Calculated properties

formula; symmetry; system; method; remark; result; experiment
TaV2Mn3; P4/mmm; -; r2SCAN; -; "states at the Fermi level per eV per atom of its element (Ta 5d) 0.49; states at the Fermi level per eV per atom of its element (V 3d) 0.32; states at the Fermi level per eV per atom of its element (Mn 3d) 0.27"; -
C16H24Mn2N2O10; P-1; -; r2SCAN+rVV10 shifted to the HSE06 gap; -; "refractive index at long wavelengths 1.62; electronic permittivity 2.61; refractive index at 589 nm 1.63; birefringence at long wavelengths 0.145; birefringence at 589 nm 0.155; Abbe number 53"; -
rhombohedral lanthanum gallate; R-3c; vacancy on the gallium sublattice (V_Ga); r2SCAN with HSE06 band edges; further charges may be stable; "unpaired electrons (charge +2) 1; unpaired electrons (charge +1) 0.00; unpaired electrons (charge -2) 1; unpaired electrons (charge -3) 0.00"; -
Eu6SbO12; R-3; -; r2SCAN; -; volume 14 Å³/atom; -
SnGe2Br6; P-3m1; -; r2SCAN+rVV10 shifted to the HSE06 gap; -; "refractive index at 589 nm (across c) 2.58; refractive index at 589 nm (along c) 2.49"; -
YAM (YAM); -; -; r2SCAN+SOC; -; r2SCAN gap with the coupling 5.04 eV; -
Bi12Rh4Ba; Im-3; -; r2SCAN+rVV10; -; formation energy -0.3 eV/atom; -
SnCu3; P63/mmc; -; r2SCAN; -; "share of the positive part of the expansion at 300 K that modes with a negative Grüneisen parameter cancel, by r2SCAN 0.00 %; mean linear thermal expansion at 300 K in the full quasi-harmonic approximation by r2SCAN 22.2 10⁻⁶/K"; SnCu3 (orthorhombic, Cmcm): linear thermal expansion coefficient = 19 10⁻⁶/K (298 to 333 K)
NH4ZnBP2O8; P-1; -; r2SCAN shifted to the HSE06 gap; -; "refractive index at long wavelengths 1.55; electronic permittivity 2.41; refractive index at 589 nm 1.56; birefringence at long wavelengths 0.015; birefringence at 589 nm 0.015; Abbe number 85"; -
Y4CO2N; I4/mmm; -; r2SCAN; -; "wavelength (dip in reflectance) 750 nm; reflectance (dip in reflectance) 22 %"; -
Sn4GaSe6; Cc; -; r2SCAN+rVV10; -; calculated band gap 0.0 eV; -
ScCuBaTe2Se; Cmcm; -; r2SCAN+rVV10 and r2SCAN; -; "electron Frohlich coupling 1.03; electron polaron binding 24 meV; electron polaron mass 0.61 m_e; hole Frohlich coupling 0.929; hole polaron binding 22 meV; hole polaron mass 0.44 m_e"; -
ordered In0.25Ga0.75N; Cm; vacancy on the indium sublattice (V_In), in equilibrium with the phases into which the crystal would decompose; r2SCAN with HSE06 band edges; further charges may be stable; "formation energy with Fermi level at valence band top (charge +3) 3.14 eV; formation energy with Fermi level at valence band top (charge +2) 4.04 eV; formation energy with Fermi level at valence band top (charge +1) 4.86 eV; formation energy with Fermi level at valence band top (charge 0) 5.80 eV; formation energy with Fermi level at valence band top (charge -1) 7.15 eV; formation energy with Fermi level at valence band top (charge -2) 8.95 eV"; -
CdIrSr2; Cm; +0.75% biaxial strain in the (001) plane; MACE-MPA-0 (machine-learned potential); -; "energy relative to the unstrained cell 1.088 meV/atom; mean in-plane stress, positive in tension 0.631 GPa"; -
LaRu2Ga3; Cmcm; -; r2SCAN; -; density 8.32 g/cm³; -
Ni2CoMoSi5; I-4m2; rhenium-on-molybdenum substitution (Re_Mo), 1 in 5; MS-B86bl; doubtful: it includes the strain energy of another functional's geometry; substitution energy 0.7 eV; -
Pd2CaB; P6222; -; r2SCAN; -; "wavelength (dip in reflectance) 490 nm; reflectance (dip in reflectance) 40 %"; -
Cs3Au3Ga; C2/m; -; r2SCAN; -; "field gradient Vzz (Ga) 8.03 ×10²¹ V/m²; field gradient's asymmetry (Ga) 0.98; quadrupole coupling size (Ga) 33.2 MHz; highest NQR line (Ga) 19.1 MHz"; -
Co2NbY2; Immm; -; r2SCAN; -; "plasma frequency 2.73 eV; rms Fermi velocity 2.74 ×10⁵ m/s; resistivity times mean free path 19.9 ×10⁻¹⁶ Ω m²; lowest plasma frequency 1.87 eV; highest plasma frequency 3.62 eV; resistivity times mean free path along best axis 12.0 ×10⁻¹⁶ Ω m²"; -
Zn2Hg2S3Te; Pm; phosphorus-on-sulfur substitution (P_S) (site 3 of 6), 1 in 12; r2SCAN+SOC; doubtful: it includes the strain energy of another functional's geometry; substitution energy 1.0 eV; -
Sr2RuZnO6; C2/m; -; WC; -; "density of states within about 0.2 eV of the Fermi level 0.428 states/eV per atom; spin polarisation near the Fermi level 92.66 %; largest spin moment on one atom 1.203 μB"; -
CuBaF6; R-3m; -; r2SCAN; -; magnetic moment 0.1 μB/atom; -
monoclinic lithium zirconate; -; -; PET-MAD (a learned potential that was trained on r2SCAN), at its own relaxed structure and not DFT's; -; formation energy -3.0 eV/atom; formation enthalpy = -1757.3 kJ/mol (298 K)
tetragonal lanthanum niobate; -; valence-band holes; HSE06+SOC; -; "highest power factor over relaxation time (300 K) 27 ×10¹⁰ W/(m K² s); highest power factor over relaxation time (600 K) 33 ×10¹⁰ W/(m K² s); highest power factor over relaxation time (900 K) 33 ×10¹⁰ W/(m K² s)"; -
Ru2NiLa4; Fdd2; -; r2SCAN; -; "field gradient Vzz (Ni) -4.45 ×10²¹ V/m²; field gradient's asymmetry (Ni) 0.53; quadrupole coupling size (Ni) 17.4 MHz; highest NQR line (Ni) 9.12 MHz; field gradient Vzz (Ru) -9.53 ×10²¹ V/m²; field gradient's asymmetry (Ru) 0.16"; -
AlYGe (130) surface; Cmcm; outermost layer Ge, subsurface Y; r2SCAN; -; tensile surface stress averaged over directions 1.6 N/m; -
AgSnO5P; C2/c; vacancy on the oxygen sublattice (V_O), site 8f at 0.18 0.42 0.9, in equilibrium with the phases into which the crystal would decompose; r2SCAN with HSE06 band edges; further charges may be stable; "formation energy with Fermi level at valence band top (charge +2) 0.12 eV; formation energy with Fermi level at valence band top (charge +1) 2.30 eV; formation energy with Fermi level at valence band top (charge 0) 3.75 eV; formation energy with Fermi level at valence band top (charge -1) 6.90 eV; formation energy with Fermi level at valence band top (charge -2) 9.97 eV"; -
TiNiSi-type CoMnSi; -; at 300 K; r2SCAN; -; "frequency below which heat is carried (50%) 94 cm-1; frequency below which heat is carried (90%) 179 cm-1"; -
MnAl2Ge; Cmcm; -; r2SCAN+SOC; -; "magnetic anisotropy constant 0.12 MJ/m³; magnetic anisotropy energy 0.045 meV per magnetic atom"; -
PaHgSrCl6; P-31c; -; r2SCAN+rVV10; -; "field gradient Vzz (Sr) 1.49 ×10²¹ V/m²; field gradient's asymmetry (Sr) 0.00; quadrupole coupling size (Sr) 11.0 MHz; highest NQR line (Sr) 1.83 MHz; field gradient Vzz (Cl) 2.95 ×10²¹ V/m²; field gradient's asymmetry (Cl) 0.50"; -
Hg3Mn3Se4Te2; P3m1; -; LDA; not the ground state; calculated band gap 0.0 eV; -
Cu2Ir; P-3m1; -; LDA; -; density of states within about 0.4 eV of the Fermi level 0.674 states/eV per atom; -